{"formula": "monoclinic MgPd3P", "sg": "P21/m, monoclinic", "xc": "PBEsol", "unit cell volume (10 atoms) [Å³]": 153.5}